Calculated properties

Calculations on TiRhCo2 in I4/mmm (at 4.5 GPa) with PBEsol+DMFT yield an electronic specific heat coefficient Cel/T of 17.152 mJ/(mol K²).
With PBEsol+DMFT, we obtain for a (110) film of CrMnAl2 (approximately 10 Å thick, with Ga on the outermost Al sites) an electronic specific heat coefficient Cel/T of 12.824 mJ/(mol K²).
Calculations on Ir3RhCo4 in R3m with PBEsol+DMFT yield an electronic specific heat coefficient Cel/T of 90.32 mJ/(mol K²).
Calculations on Ba2CoAu in R3m with PBEsol+DMFT yield an electronic specific heat coefficient Cel/T of 25.192 mJ/(mol K²).
Calculations on Zr2Ru3GeSi3 in Amm2 with PBEsol+DMFT yield an electronic specific heat coefficient Cel/T of 12.402 mJ/(mol K²).
With PBEsol+DMFT, we obtain for Ta5VNi2 in P-4m2 an electronic specific heat coefficient Cel/T of 23.248 mJ/(mol K²).
With PBEsol+DMFT, we obtain for VTaCSe2 in P3m1 (+0.75% equibiaxial strain in (11-20)) an electronic specific heat coefficient Cel/T of 2.880 mJ/(mol K²).
Calculations on Ti2Pt6Cu3Ag in Cm with PBEsol+DMFT yield an electronic specific heat coefficient Cel/T of 13.18 mJ/(mol K²).
With PBEsol+DMFT, we obtain for NbMoCN in R3m an electronic specific heat coefficient Cel/T of 3.964 mJ/(mol K²).
With PBEsol+DMFT, we obtain for β1-Ni3Si an electronic specific heat coefficient Cel/T of 7.156 mJ/(mol K²).
With PBEsol+DMFT, we obtain for MnFeIr4Co2 in Pmmm (1/1 superlattice) an electronic specific heat coefficient Cel/T of 73.704 mJ/(mol K²).
With PBEsol+DMFT, we obtain for the (100) surface of CaNi4Sb2 in P42/mnm (film thickness 3.8 Å) an electronic specific heat coefficient Cel/T of 28.812 mJ/(mol K²).